Simulation summary

Task: estimate the r2SCAN meta-GGA result for tetragonal NdZn11 (I4_1/amd, #141).
Answer: E_form -0.3 eV atom⁻¹